Calculated properties

r2SCAN+rVV10 run on Li6Zn5Mo11N22 [P3m1, #156] finished: unit-cell volume (44 atoms) = 434.3 Å³
r2SCAN run on PtSTe [F-43m] finished: unit-cell volume (Z = 16) = 1209 Å³
rev-vdW-DF2 run on Re2SeTe3 [P3m1, #156] finished: unit-cell volume = 146.7 Å³, number of formula units Z = 1
SevenNet-l3i5 (machine-learned potential) run on PtPd2 [Cmmm, #65] finished: unit-cell volume = 185.8 Å³, number of atoms in the cell = 12